Computed values

| compound | space group | system | functional | result |
|---|---|---|---|---|
| trigonal Ca4Mg3In2 | P-3m1 | - | r2SCAN | ωp 3.32 eV; root-mean-square Fermi velocity 4.54 ×10⁵ m/s; product of resistivity and mean free path 21.5 ×10⁻¹⁶ Ω m²; smallest principal plasma frequency 3.07 eV; Drude plasma energy (maximum over directions) 3.79 eV; ρ × λ (best axis) 16.6 ×10⁻¹⁶ Ω m² |
| monoclinic RbAuSiS3 | C2/m | - | r2SCAN+rVV10 | conduction-band density-of-states effective mass 0.56 m_0; conduction-band effective DOS at 300 K 1.1e+19 cm⁻³; energy offset of the second conduction band from the first 0.73 eV; mh* 1.0 m_0; effective hole mass for density of states calculations 1.0 m_0; effective density of states in the valence band at 300 K 2.5e+19 cm⁻³ |
| tetragonal Cs4VTe4 | P42/nmc | - | r2SCAN+rVV10 | ΔE_hull 11 meV atom⁻¹; cohesive energy per atom 3.06 eV/atom; density 4.18 g/cm^3; E_form (SOC) -1.045 eV/atom |
| rhombohedral Mg2Cd3S3Te2 | R3m | +1.6% axial strain in the [11-20] direction | HSE06 | ⟨ε⊥⟩ -0.530 % |